First-principles data

r2SCAN+rVV10 gives the cesium thallium uranium sulfide CsTl2U3S8 in Cm, no. 8 a principal component of the electric field gradient at the cesium site of -9.67 ×10²¹ V/m², a Cs-site field-gradient asymmetry parameter of 0.42, an unsigned quadrupole coupling constant (QCC) of Cs of 0.802 MHz and a highest ν_NQR(Cs) of 0.169 MHz.

r2SCAN meta-GGA predicts that the strontium rhodium boride SrRh6B4 in P6/mmm, no. 191 has a principal component of the electric field gradient at the strontium site of 9.05 ×10²¹ V/m², a Sr-site field-gradient asymmetry parameter of 0.00, an unsigned quadrupole coupling constant (QCC) of Sr of 66.7 MHz, a highest ν_NQR(Sr) of 11.1 MHz, a principal component of the electric field gradient at the rhodium site of 3.63 ×10²¹ V/m² and a Rh-site field-gradient asymmetry parameter of 0.61.

r2SCAN meta-GGA predicts that Pt2Cu3Ga in C2/c has a principal component of the electric field gradient at the gallium site of 7.79 ×10²¹ V/m², a Ga-site field-gradient asymmetry parameter of 0.07, an unsigned quadrupole coupling constant (QCC) of Ga of 32.2 MHz and a highest ν_NQR(Ga) of 16.1 MHz.

r2SCAN meta-GGA gives EuCu2SiS4 in I-42m a principal component of the electric field gradient at the europium site of 6.64 ×10²¹ V/m², a Eu-site field-gradient asymmetry parameter of 0.00, an unsigned quadrupole coupling constant (QCC) of Eu of 145 MHz, a highest ν_NQR(Eu) of 43.5 MHz, a principal component of the electric field gradient at the copper site of 5.25 ×10²¹ V/m² and a Cu-site field-gradient asymmetry parameter of 0.00.

r2SCAN meta-GGA predicts that Mg4Ir3Zn in I4/mmm has a principal component of the electric field gradient at the magnesium site of -0.68 ×10²¹ V/m², a Mg-site field-gradient asymmetry parameter of 0.11, an unsigned quadrupole coupling constant (QCC) of Mg of 3.28 MHz, a highest ν_NQR(Mg) of 0.980 MHz, a principal component of the electric field gradient at the zinc site of -2.96 ×10²¹ V/m² and a Zn-site field-gradient asymmetry parameter of 0.00.

r2SCAN+U predicts that the cobalt tin fluoride CoSnF4 in C2, no. 5 has a principal component of the electric field gradient at the tin site of -22.2 ×10²¹ V/m² and a Sn-site field-gradient asymmetry parameter of 0.48.

r2SCAN meta-GGA predicts that PdPtAgZn intermetallic in P4mm, no. 99 has a principal component of the electric field gradient at the zinc site of -1.57 ×10²¹ V/m², a Zn-site field-gradient asymmetry parameter of 0.00, an unsigned quadrupole coupling constant (QCC) of Zn of 4.63 MHz and a highest ν_NQR(Zn) of 1.39 MHz.

r2SCAN meta-GGA gives ScCo2SiB in I4mm, no. 107 a principal component of the electric field gradient at the scandium site of -2.28 ×10²¹ V/m², a Sc-site field-gradient asymmetry parameter of 0.00, an unsigned quadrupole coupling constant (QCC) of Sc of 12.1 MHz, a highest ν_NQR(Sc) of 2.59 MHz, a principal component of the electric field gradient at the cobalt site of -0.44 ×10²¹ V/m² and a Co-site field-gradient asymmetry parameter of 0.58.

r2SCAN meta-GGA predicts that Pt9In2Al in P4/mmm has a principal component of the electric field gradient at the indium site of 1.35 ×10²¹ V/m², an In-site field-gradient asymmetry parameter of 0.00, an unsigned quadrupole coupling constant (QCC) of In of 25.2 MHz, a highest ν_NQR(In) of 4.20 MHz, a principal component of the electric field gradient at the aluminum site of -0.40 ×10²¹ V/m² and an Al-site field-gradient asymmetry parameter of 0.00.

r2SCAN meta-GGA gives the rubidium silver oxide RbAgO in I4/mmm, no. 139 a principal component of the electric field gradient at the oxygen site of -8.60 ×10²¹ V/m², an O-site field-gradient asymmetry parameter of 0.06, an unsigned quadrupole coupling constant (QCC) of O of 5.32 MHz and a highest ν_NQR(O) of 1.60 MHz.

r2SCAN+rVV10 predicts that ordered FeTe0.25Se0.75 in Amm2, no. 38 has a principal component of the electric field gradient at the tellurium site of 2.66 ×10²¹ V/m² and a Te-site field-gradient asymmetry parameter of 0.49.

r2SCAN+rVV10 gives Sr6SbS4 in Cmcm a principal component of the electric field gradient at the antimony site of -15.8 ×10²¹ V/m², a Sb-site field-gradient asymmetry parameter of 0.60, an unsigned quadrupole coupling constant (QCC) of Sb of 207 MHz and a highest ν_NQR(Sb) of 58.5 MHz.

r2SCAN+rVV10 gives the rubidium manganese uranium sulfide RbMnUS3 in Cmcm, no. 63 a principal component of the electric field gradient at the rubidium site of 2.15 ×10²¹ V/m², a Rb-site field-gradient asymmetry parameter of 0.41, an unsigned quadrupole coupling constant (QCC) of Rb of 6.93 MHz, a highest ν_NQR(Rb) of 3.56 MHz, a principal component of the electric field gradient at the manganese site of -5.04 ×10²¹ V/m² and a Mn-site field-gradient asymmetry parameter of 0.16.

r2SCAN meta-GGA gives the lanthanum yttrium manganese germanide LaYMn4Ge4 in P4/mmm, no. 123 a principal component of the electric field gradient at the manganese site of 0.33 ×10²¹ V/m², a Mn-site field-gradient asymmetry parameter of 0.75, an unsigned quadrupole coupling constant (QCC) of Mn of 2.62 MHz and a highest ν_NQR(Mn) of 0.723 MHz.

r2SCAN+rVV10 gives Cs2PaU2S6 in C2/m a principal component of the electric field gradient at the cesium site of -12.4 ×10²¹ V/m², a Cs-site field-gradient asymmetry parameter of 0.05, an unsigned quadrupole coupling constant (QCC) of Cs of 1.03 MHz and a highest ν_NQR(Cs) of 0.220 MHz.

r2SCAN meta-GGA gives Ba6ZnIn intermetallic in I4/mmm, no. 139 a principal component of the electric field gradient at the zinc site of -0.58 ×10²¹ V/m², a Zn-site field-gradient asymmetry parameter of 0.00, an unsigned quadrupole coupling constant (QCC) of Zn of 1.70 MHz, a highest ν_NQR(Zn) of 0.510 MHz, a principal component of the electric field gradient at the indium site of 1.82 ×10²¹ V/m² and an In-site field-gradient asymmetry parameter of 0.00.

r2SCAN+U gives RbMnCl2F in P4/mmm, no. 123 a principal component of the electric field gradient at the fluorine site of 8.93 ×10²¹ V/m² and a F-site field-gradient asymmetry parameter of 0.00.

r2SCAN meta-GGA predicts that AlSnTaO6 in P-31c has a principal component of the electric field gradient at the aluminum site of 0.086 ×10²¹ V/m², an Al-site field-gradient asymmetry parameter of 0.00, an unsigned quadrupole coupling constant (QCC) of Al of 0.303 MHz, a highest ν_NQR(Al) of 0.091 MHz, a principal component of the electric field gradient at the tin site of -0.74 ×10²¹ V/m² and a Sn-site field-gradient asymmetry parameter of 0.00.

r2SCAN meta-GGA gives Ca3Au9Sn2 in Immm a principal component of the electric field gradient at the tin site of 8.12 ×10²¹ V/m² and a Sn-site field-gradient asymmetry parameter of 0.34.

r2SCAN+rVV10 predicts that CdH2SBr2 in Cmc21, no. 36 has a principal component of the electric field gradient at the sulfur site of -14.2 ×10²¹ V/m², a S-site field-gradient asymmetry parameter of 0.88, an unsigned quadrupole coupling constant (QCC) of S of 23.8 MHz, a highest ν_NQR(S) of 13.4 MHz, a principal component of the electric field gradient at the bromine site of -18.5 ×10²¹ V/m² and a Br-site field-gradient asymmetry parameter of 0.24.

r2SCAN+rVV10 gives the potassium gold aluminum chloride K2AuAlCl6 in C2, no. 5 a principal component of the electric field gradient at the potassium site of 1.65 ×10²¹ V/m², a K-site field-gradient asymmetry parameter of 0.30, an unsigned quadrupole coupling constant (QCC) of K of 2.40 MHz, a highest ν_NQR(K) of 1.22 MHz, a principal component of the electric field gradient at the aluminum site of -0.31 ×10²¹ V/m² and an Al-site field-gradient asymmetry parameter of 0.65.

r2SCAN meta-GGA predicts that Y3RuAl3Ge2 in P-62m has a principal component of the electric field gradient at the aluminum site of -3.71 ×10²¹ V/m², an Al-site field-gradient asymmetry parameter of 0.34, an unsigned quadrupole coupling constant (QCC) of Al of 13.2 MHz, a highest ν_NQR(Al) of 3.86 MHz, a principal component of the electric field gradient at the germanium site of -7.72 ×10²¹ V/m² and a Ge-site field-gradient asymmetry parameter of 0.00.

r2SCAN meta-GGA gives Sc8Co2Bi intermetallic in C2/m, no. 12 a principal component of the electric field gradient at the cobalt site of 4.22 ×10²¹ V/m², a Co-site field-gradient asymmetry parameter of 0.73, an unsigned quadrupole coupling constant (QCC) of Co of 42.8 MHz, a highest ν_NQR(Co) of 8.65 MHz, a principal component of the electric field gradient at the bismuth site of 24.2 ×10²¹ V/m² and a Bi-site field-gradient asymmetry parameter of 0.29.

r2SCAN meta-GGA predicts that CrNi6Rh intermetallic in P-6m2, no. 187 has a principal component of the electric field gradient at the chromium site of 0.55 ×10²¹ V/m², a Cr-site field-gradient asymmetry parameter of 0.00, an unsigned quadrupole coupling constant (QCC) of Cr of 2.00 MHz, a highest ν_NQR(Cr) of 0.999 MHz, a principal component of the electric field gradient at the rhodium site of 1.20 ×10²¹ V/m² and a Rh-site field-gradient asymmetry parameter of 0.00.

r2SCAN+rVV10 gives CsAuI2Br in I4/mmm a principal component of the electric field gradient at the cesium site of -0.56 ×10²¹ V/m², a Cs-site field-gradient asymmetry parameter of 0.00, an unsigned quadrupole coupling constant (QCC) of Cs of 0.046 MHz, a highest ν_NQR(Cs) of 0.010 MHz, a principal component of the electric field gradient at the iodine site of 83.2 ×10²¹ V/m² and an I-site field-gradient asymmetry parameter of 0.05.

r2SCAN meta-GGA gives CaHg2TeO6 in R-3 a principal component of the electric field gradient at the calcium site of 0.35 ×10²¹ V/m², a Ca-site field-gradient asymmetry parameter of 0.00, an unsigned quadrupole coupling constant (QCC) of Ca of 0.348 MHz, a highest ν_NQR(Ca) of 0.075 MHz and a Te-site field-gradient asymmetry parameter of 0.00.

r2SCAN+rVV10 predicts that TlSrSeCl in R3m has a principal component of the electric field gradient at the thallium site of -6.33 ×10²¹ V/m², a Tl-site field-gradient asymmetry parameter of 0.00, a principal component of the electric field gradient at the strontium site of 1.84 ×10²¹ V/m², a Sr-site field-gradient asymmetry parameter of 0.00, an unsigned quadrupole coupling constant (QCC) of Sr of 13.6 MHz and a highest ν_NQR(Sr) of 2.27 MHz.

r2SCAN meta-GGA predicts that Sr2CuZn4Ga3 intermetallic in P-4m2, no. 115 has a principal component of the electric field gradient at the strontium site of 1.37 ×10²¹ V/m², a Sr-site field-gradient asymmetry parameter of 0.77, an unsigned quadrupole coupling constant (QCC) of Sr of 10.1 MHz, a highest ν_NQR(Sr) of 1.60 MHz, a principal component of the electric field gradient at the copper site of 3.92 ×10²¹ V/m² and a Cu-site field-gradient asymmetry parameter of 0.00.

r2SCAN meta-GGA gives Ba(OCN)I in Pnma, no. 62 a principal component of the electric field gradient at the oxygen site of 11.1 ×10²¹ V/m², an O-site field-gradient asymmetry parameter of 0.10, an unsigned quadrupole coupling constant (QCC) of O of 6.86 MHz, a highest ν_NQR(O) of 2.06 MHz, a principal component of the electric field gradient at the nitrogen site of -0.91 ×10²¹ V/m² and a N-site field-gradient asymmetry parameter of 0.21.

r2SCAN meta-GGA predicts that YCuSnSeS2 in Cmcm, no. 63 has a principal component of the electric field gradient at the tin site of 4.67 ×10²¹ V/m², a Sn-site field-gradient asymmetry parameter of 0.38, a principal component of the electric field gradient at the selenium site of -12.4 ×10²¹ V/m², a Se-site field-gradient asymmetry parameter of 0.16, a principal component of the electric field gradient at the sulfur site of 2.40 ×10²¹ V/m² and a S-site field-gradient asymmetry parameter of 0.22.

r2SCAN meta-GGA gives MgSc6S8 in Fm-3m a principal component of the electric field gradient at the magnesium site of 0.00 ×10²¹ V/m² and a principal component of the electric field gradient at the scandium site of -0.03 ×10²¹ V/m².

r2SCAN+rVV10 gives the bismuth scandium sulfide Bi3ScS6 in P21/m, no. 11 a principal component of the electric field gradient at the scandium site of 0.87 ×10²¹ V/m², a Sc-site field-gradient asymmetry parameter of 0.80, an unsigned quadrupole coupling constant (QCC) of Sc of 4.65 MHz and a highest ν_NQR(Sc) of 0.927 MHz.